PBEsol gives a (11-20)-oriented surface of Ru3Pt2Ni (#156) (4.1 Å film) a calculated bandgap of 0.00 eV.
r²SCAN+rVV10 predicts that SrPtAuBi2 (#11) has an EFG tensor eigenvalue V_zz for Sr of 1.13 ×10²¹ V/m², an EFG asymmetry parameter η at the Sr site of 0.66, a modulus of the strontium nuclear quadrupole coupling e²Qq/h of 8.31 MHz and a highest Sr NQR frequency of 1.34 MHz.
Boltzmann equation in PET-MAD, on a structure that the potential relaxed and DFT didn't gives Li6ZrNb4Mo3Ru8Ge8 (#160) (temperature: 300) an isotropic average of the lattice thermal conductivity κ_l at 300 K from MLP-based BTE calculations of 7.86 W m-1 K-1, an isotropic average of κ_l at 300 K in the absence of isotopic disorder (MLFF-based Boltzmann transport calculation) of 8.49 W m-1 K-1, an average phonon broadening relative to mode frequency at 300 K from the BTE with a machine-learning force field of 0.53 %, a wave-like tunneling fraction of κ_L at 300 K from the Boltzmann transport equation with a machine learning potential of 6.11 %, a four-phonon scattering fraction for heat-carrying phonons at 300 K (BTE, MLIP) of 4.9 % and a phonon MFP at 50% of cumulative κ_L at 300 K from the Boltzmann transport equation with an MLIP of 32.9 nm.
r²SCAN gives Sc4IrZn3 (#123) a DOS at the Fermi level of 0.65 per eV per atom.
PET-OMat-S (machine-learned potential) predicts that Sc4HfTiIn6 (#139) (+0.75% biaxial strain in the (001) plane) has a lowest zone-center optical phonon frequency (negative if imaginary) of 62.61 cm^-1.
r²SCAN gives CrIr2 (#62) a shear modulus of 177 GPa, a tensile modulus of 435 GPa, a lateral contraction ratio ν of 0.23, a mass density of 17.8 g/cm³, a modulus of hydrostatic compression of 268 GPa and a universal anisotropy factor A_U of 0.03.
r²SCAN predicts that Sr4AgAuN2 (Amm2) has a calculated bandgap of 0.00 eV.
r²SCAN+rVV10 with HSE06 band edges predicts that Cd-site Li (Li_Cd) in wurtzite cadmium(II) sulfide (#186) (in the growth that favours it most) (remark: further charges may be stable) has a ΔE_f(q = +1) with the Fermi energy at the VBM of 1.05 eV and a ΔE_f(q = -1) with the Fermi energy at the VBM of 1.51 eV.